First-principles data

According to r²SCAN, monoclinic Mg6SeS5 (No. 12) (300 K) has a lattice thermal conductivity of 6.3 W/(m K), an isotopically pure lattice thermal conductivity of 6.4 W/(m K), a lattice thermal conductivity in 100 nm grains of 3.9 W/(m K), a lattice thermal diffusivity of 3.0 mm²/s, an isochoric heat capacity of 2.08 MJ/(m³ K) and a heat capacity weighted anharmonic linewidth percent of frequency of 1.7.
According to r²SCAN+rVV10 with HSE06 band edges, R-3m Ba2NF (10-14) covered by P6_3/mmc MoSe2 (0001) has a valence offset (film less substrate) of -0.587 eV and a conduction offset (film less substrate) of -1.02 eV.
At the HSE06 level, the (110) face of wurtz-stannite CdAg2GeS4 (Cd-terminated, with S beneath, from the bulk band edges) shows a surface electron affinity of 4.26 eV.
At the r²SCAN+U shifted to the HSE06 gap level, monoclinic MnBi12O20 (No. 5) shows a calculated onset above band gap of 0.74 eV, an onset of direct absorption at 10 per μm of 4.59 eV, a direct absorption at 589 nm of 0.00 per μm and an efficiency of an ideal solar cell 0.5 μm thick by direct absorption of 3.2 %.
At the r²SCAN+rVV10 level, cubic EuLiFr2Br6 (No. 225) shows a largest spin moment within a sphere of 6.25 μB.
At the PBEsol level, tetragonal AlCuNi2 (No. 123) shows a lowest optical phonon at the zone centre (negative if imaginary) of 185.4 cm⁻¹, a resistivity from phonons at 300 K (in the basal plane) of 10.83 μΩ cm, a resistivity from phonons at 300 K (along c) of 6.316 μΩ cm, an electron-phonon coupling constant λ of 0.110 and an electrons' mean free path at 300 K of 21.73 nm.
According to r²SCAN, Ti4NbFe (C2/m) has a net magnetic moment of 0.12 μB/atom.
At the r²SCAN level, tetragonal Ga12IrLa2 (No. 125) shows a mean Bader basin volume (La) of 22.9 Å³, a mean Bader basin volume (Ir) of 23.0 Å³ and a mean Bader basin volume (Ga) of 18.7 Å³.
At the r²SCAN level, tetragonal Pt2HfSc2 (No. 127) shows a states at Fermi level with spin-orbit coupling of 0.95 per eV per atom and a cohesive energy with spin-orbit coupling of 5.87 eV/atom.
At the r²SCAN level, the (10-10) face of hexagonal Zn3Pt2La (No. 191) (Pt-terminated, with 2 Zn beneath and, on the other side, LaZn-terminated, with Pt beneath) shows a mean surface energy of 1.22 J/m² and a mean tensile surface stress averaged over directions of 0.5 N/m.
At the r²SCAN level, triclinic CrY6Ge2S14 (No. 1) shows a bulk modulus of 64 GPa.
At the the study of a defect (r²SCAN+rVV10, against HSE06's band edges, with one trapped carrier's self-interaction removed) level, Ag on Mg's site in MgCd3S4 (P-43m) shows a defect's formation energy in mid-gap, under the growth that favours it of 0.63 eV.
According to r²SCAN and HSE06, monoclinic Ru2Y5O12 (No. 12) has a strongest infrared line of 322 cm-1, a strongest infrared line's intensity of 2177 km/mol, a total infrared intensity of 17694 km/mol and a highest polar longitudinal frequency of 750 cm-1.
According to r²SCAN, tetragonal Zn4VTi (No. 123) has a quadrupole coupling size (V) of 2.94 MHz and a highest NQR line (V) of 0.592 MHz.
At the r²SCAN level, hexagonal Cr5La12C15 (No. 189) shows a net magnetic moment of 0.00 μB/atom.
At the RPA+ on HSE06's orbitals level, Na migration by the interstitial mechanism in HfO2 (monoclinic, charge +1) (remark: this method missed its lab check) shows a migration barrier (within the (-1 0 2) plane) of 2.78 eV.
At the r²SCAN level, monoclinic ScAgSrSe3 (No. 11) shows an isochoric specific heat at 298 K of 0.302 J/(g K).
At the r²SCAN level, monoclinic Ga2Pd8Se (No. 12) shows a nearest neighbours (Pd–Ga) of 2.44 Å and a nearest neighbours (Pd–Se) of 2.51 Å.
At the r²SCAN+rVV10 level, hexagonal CoTiGe (No. 189) (ε_[11-20] = -3.6%, uniaxial) shows a volume of 13.2 Å³/atom.
According to r²SCAN, monoclinic MgSiAsP (No. 9) (600 K) has a lattice thermal conductivity of 8.1 W/(m K), an isotopically pure lattice thermal conductivity of 8.2 W/(m K), a lattice thermal conductivity in 100 nm grains of 4.3 W/(m K), a lattice thermal diffusivity of 4.5 mm²/s, an isochoric heat capacity of 1.80 MJ/(m³ K) and a heat capacity weighted anharmonic linewidth percent of frequency of 1.7.
At the r²SCAN+rVV10 level, rhombohedral Au3Na2CsSb2 (No. 166) shows an energy above hull of 16 meV/atom, a cohesive energy of 2.96 eV/atom, a density of 7.57 g/cm³ and a formation energy with spin-orbit coupling of -0.441 eV/atom.
According to HSE06, cubic AgY2Mg (No. 225) has a lowest optical phonon at the zone centre (negative if imaginary) of 69.12 cm⁻¹.
According to HSE06, cubic CrSi2N4 (No. 227) has a calculated least direct gap of 2.35 eV.
According to r²SCAN+rVV10 with HSE06 band edges, Fm-3m RbI (100) covered by Pnma GeS (001) has a valence offset (film less substrate) of 1.07 eV and a conduction offset (film less substrate) of -1.85 eV.
At the HSE06 level, orthorhombic In2Ba3Te2S4 (No. 44) shows a calculated band gap of 2.33 eV.
At the r²SCAN level, orthorhombic Pt2Ta (No. 63) shows a density of states within about 0.4 eV of the Fermi level of 0.365 states/eV per atom.
According to r²SCAN+rVV10, C26H24Cl2N8NiO10S2 (P-1) has an electrons per atom (filled shells, Cl 3p) of 1.4 and a band centre from the valence band top (filled shells, Cl 3p) of -8.25 eV.
According to r²SCAN+U, orthorhombic CrFeBa2O5 (No. 51) has a calculated least direct gap of 1.76 eV.
At the r²SCAN level, hexagonal LaCa5 (No. 187) shows a volume of 42.5 Å³/atom.
According to r²SCAN, orthorhombic Pt2MgCuO6 (No. 65) has a gap slope with pressure of 5.2 meV/GPa, a calculated gap slope with log volume of -1.07 eV, a calculated least direct gap slope with log volume of -1.39 eV, a log moment slope with log volume of 0.12 and a hydrostatic bulk modulus of 205 GPa.
According to r²SCAN, Ti8Cu3Zn (P4/mmm) has a states at the Fermi level per eV per atom of its element (Ti 3d) of 0.54, a states at the Fermi level per eV per atom of its element (Cu 3d) of 0.068 and a states at the Fermi level per eV per atom of its element (Zn 3d) of 0.015.
At the r²SCAN+D3(BJ) level, trigonal ZrHfSe3Te (No. 156) (ε_[1-100] = -0.75%, uniaxial) shows a mean transverse strain of 0.152 %.